## La₂CdO₂ (#139), using the La₂ZnO₂ cell parameters
DFT-r2SCAN results
calculated band gap E_g: 0.00 eV